Simulation summary

## rhombohedral Be3B6C2 (space group R-3c)
HSE06 results
computed band gap: 0.00 eV

## rhombohedral Pt9SrBa2 (space group R-3m)
r²SCAN results
average imaginary part of the interband relative permittivity (800–2500 nm): 36

## tetragonal In2Pd4Ca (space group I4/mcm), (100) face, film 7.9 angstroms in thickness
r²SCAN results
work function φ: 4.28 eV

## triclinic BiPd8Sb2 (space group P-1)
r²SCAN results
V/N: 17.4 Å³/atom

## TiRuRhZn (space group F-43m), (110) surface, 10.6 Å film
r2SCAN+SOC results
E_surf: 2.13 J m-2

## RuSe2 (space group Pa-3), N on Se's site
r2SCAN with HSE06 band edges results
remark: further charges may be stable
no-phonon line energy for hole trapping by the defect in charge state -1: 0.98 eV
structural relaxation energy after a defect of charge -1 captures a hole: 0.28 eV
mean phonon energy ħω for hole capture at q = -1: 19 meV
Huang–Rhys factor (lower bound) for hole capture in the -1 charge state: 14.8
classical activation energy for non-radiative capture of a hole by the defect with charge -1: 0.44 eV
vertical emission energy for radiative hole capture by the -1 state: 0.70 eV

## tetragonal AuPdTa3 (space group I4mm)
r²SCAN results
worst-axis ρ0λ: 34.9 ×10⁻¹⁶ Ω m²

## monoclinic Sb3O4F (space group Cc)
r2SCAN+rVV10 results
electron effective mass in a direction tilted 5 degrees from the perpendicular to the ab plane: 0.88 m_e
electron m* (∥ b): 1.9 m_e
electron mass 5° off the a-axis: 3.0 m_e

## FePO4 (space group P6422)
r2SCAN+U results
average partial charge on iron by Bader partitioning: 2.00 e
average partial charge on phosphorus by Bader partitioning: 3.92 e
average partial charge on oxygen by Bader partitioning: -1.48 e

## tetragonal CuPd3La2Ge4 (space group P-4m2)
r²SCAN results
ratio of absorption cross-section to particle volume for a small sphere suspended in water at wavelengths of 400 to 700 nm: 23 μm²/μm³
ratio of absorption cross-section to particle volume for a small sphere suspended in water at wavelengths of 700 to 1350 nm: 7.0 μm²/μm³

## triclinic HgPbRb2I6 (space group P1)
r2SCAN+rVV10 results
V/N: 45.6 Å³/atom

## BaAu2O2 (space group I41/amd)
PBEsol results
V/N: 18.5 Å³/atom

## wurtzite ZnO (space group P63mc), N on O's site, in the growth that favours it most
r2SCAN with HSE06 band edges results
defect formation energy ΔHD,q (q = +1, EF = EV): 1.60 eV
defect formation energy ΔHD,q (q = 0, EF = EV): 2.41 eV
defect formation energy ΔHD,q (q = -1, EF = EV): 3.98 eV

## Ag2HfSiO5 (space group P21/c)
r²SCAN results
ΔHf: -2.25 eV atom⁻¹

## RbICl6 (space group C2/c)
r2SCAN shifted to the HSE06 gap + spin-orbit coupling results
computed offset of the absorption onset above the band gap: 0.14 eV
direct absorption edge (α = 10 μm⁻¹): 2.78 eV
direct optical absorption coefficient α at λ = 589 nm: 0.00 per μm
maximum theoretical PV efficiency for a 0.5-micrometer-thick absorber (direct absorption only): 7.8 %

## Cd2SeS (space group I-42d), (102) surface, ending in Cd2SeS over Cd2SeS
r2SCAN+rVV10 results
E_surf: 0.53 J m-2